{"compound": "KHS", "space_group": "P21/m", "system": "+2.4% biaxial strain in the (001) plane", "method": "r²SCAN+D3(BJ)", "lowest zone-centre optic mode frequency (negative when imaginary) [1/cm]": 54.24, "average electronic part of the relative permittivity": 2.700, "zero-frequency electronic refractive index (directional average)": 1.643}
{"compound": "hydrogen iodide", "space_group": "Cmc21", "system": "at 1 GPa", "method": "rVV10", "lowest zone-centre optic mode frequency (negative when imaginary) [1/cm]": 48.36}
{"compound": "Mg3Rh2CuIn3", "space_group": "P-62m", "method": "DFT-PBEsol", "lowest zone-centre optic mode frequency (negative when imaginary) [1/cm]": 94.28, "phonon-limited basal-plane resistivity at 300 K [uOhm cm]": 15.92, "c-axis resistivity due to electron-phonon scattering at 300 K [uOhm cm]": 25.22, "total EPC strength λ": 0.304, "300 K electron mean free path [nm]": 9.714}
{"compound": "ordered InP0.5As0.25Sb0.25", "space_group": "P3m1", "system": "at 1 GPa", "method": "DFT-PBEsol", "lowest zone-centre optic mode frequency (negative when imaginary) [1/cm]": 27.80}